crystal; space group; system; theory; remark; result
HfMo2O8; P-31c; F on O's site, site 12i at 0.05 0.36 0.8; r2SCAN+rVV10 with HSE06 band edges; further charges may be stable; "zero-phonon line for hole capture in charge state 0 3.76 eV; lattice relaxation energy for hole capture by the 0 charge state 0.95 eV; average phonon energy for hole capture in charge state 0 87 meV; PL band maximum ħω_max for radiative capture of a VBM hole in charge state 0 2.81 eV; emission linewidth at 300 K for hole capture by the 0 charge state 0.70 eV"
PtSc2Zn; P4/mmm; -; DFT-r2SCAN; -; "absolute value of the nuclear quadrupole coupling constant of zinc 6.90 MHz; max. NQR freq. (Zn) 2.07 MHz"
Cu2AsSe4; P-42m; -; DFT-r2SCAN; -; "L* 56; color coordinate a* 8; yellowness (b*) -4; C* 9"
Ag2SiTeS4; P1; -; r2SCAN+rVV10; -; "shear modulus μ 14.1 GPa; E-modulus 38.3 GPa; Poisson ratio 0.35; density 4.77 g cm⁻³; K 37.4 GPa; elastic anisotropy index Aᵁ 2.0"
GaNbNiRh; I-4m2; -; DFT-r2SCAN; -; "ε2^inter(0.5 eV) 31; ε2^inter(0.75 eV) 33; ε2^inter(1 eV) 41; ε2^inter(1.25 eV) 39; ε2^inter(1.5 eV) 31; ε2^inter(2 eV) 28"
rock-salt barium monosulfide; -; absolute temperature 600 K; r2SCAN+rVV10; -; "phonon thermal conductivity (κph) 3.7 W m⁻¹ K⁻¹; lattice thermal conductivity κl in the absence of isotopic disorder 3.7 W m⁻¹ K⁻¹; phonon thermal conductivity for a grain size of 100 nm 2.1 W m⁻¹ K⁻¹; lattice thermal diffusivity αL 3.0 mm²/s; constant-volume heat capacity 1.26 MJ/(m³ K); heat-capacity-weighted anharmonic linewidth-to-frequency ratio in percent 5.9"
CaHN; Pnma; cell parameters taken from SrHN; GW (G₀W₀@PBE); -; theoretical bandgap 2.94 eV
CsMo3Se3; P63/m; -; DFT-r2SCAN; -; volume 26.4 A^3/atom
P63/mmc Sr(0001) on Fm-3m HfB12(100); -; -; r2SCAN+rVV10; -; "work of interfacial separation 2.24 J m⁻²; shortest nearest-neighbor distance across the interface 2.53 angstrom; ΔΦ (Sr relative to HfB12) -1.90 eV"
Cu4TaZn5; P4/mmm; -; DFT-r2SCAN; -; "L* 78; color coordinate a* 7; yellowness (b*) 7; C* 10"
Ag3FO4Se; P-43m; -; DFT-r2SCAN; -; "frequency of the strongest IR mode 813 cm-1; integrated IR intensity (strongest peak) 1791 km/mol; IR intensity summed over all modes 2977 km/mol; highest infrared-active longitudinal optical mode frequency 849 cm-1"
La6In2SnGe; F222; -; DFT-PBEsol; -; volume 29.7 A^3/atom
amorphous In72Sn22Zn6 oxide; -; -; r2SCAN+rVV10; a learned potential made the glass; "specific heat capacity in the harmonic approximation at 500 K 0.424 kJ/(kg K); specific heat capacity in the harmonic approximation at 600 K 0.436 kJ/(kg K)"
B4LaTa; P6/mmm; -; DFT-r2SCAN; -; "L* 78; color coordinate a* 2; yellowness (b*) -2; C* 3"
Pb2SeTe; R-3m; -; r2SCAN+rVV10; -; "mean Bader charge on lead atoms 0.86 e; mean Bader charge on tellurium atoms -0.77 e; mean Bader charge on selenium atoms -0.94 e"
CaAg0.5Pt0.5Sb; Pnma; randomly substituted solid solution; DFT-r2SCAN; -; volume 23.6 A^3/atom